Computed values

formula, space group, method, result
tetragonal Cu3AsO4, I-42m, GW (G₀W₀@HSE06), quasiparticle weight at valence top 0.68; quasiparticle weight at conduction bottom 0.78
triclinic AgRu2(P2O7)2, P-1, GW (G₀W₀@HSE06), quasiparticle weight at valence top 0.69; quasiparticle weight at conduction bottom 0.70
scheelite-type YCrO4, -, GW (G₀W₀@r²SCAN), quasiparticle weight at valence top 0.70; quasiparticle weight at conduction bottom 0.70
orthorhombic TiF3, Cmmm, GW (G₀W₀@r²SCAN), quasiparticle weight at valence top 0.63; quasiparticle weight at conduction bottom 0.67
Ba2AgCuSe2F2, P-4m2, GW (G₀W₀@r²SCAN), quasiparticle weight at valence top 0.74; quasiparticle weight at conduction bottom 0.81
rhombohedral SrCeN2, R-3m, GW (G₀W₀@r²SCAN), quasiparticle weight at valence top 0.70; quasiparticle weight at conduction bottom 0.79
tetragonal Cu2CrS4, I-42m, GW (G₀W₀@r²SCAN), quasiparticle weight at valence top 0.69; quasiparticle weight at conduction bottom 0.65; calculated band gap with spin-orbit coupling 0.95 eV
trigonal SrMg2FeH8, P-3m1, GW (G₀W₀@r²SCAN), quasiparticle weight at valence top 0.70; quasiparticle weight at conduction bottom 0.77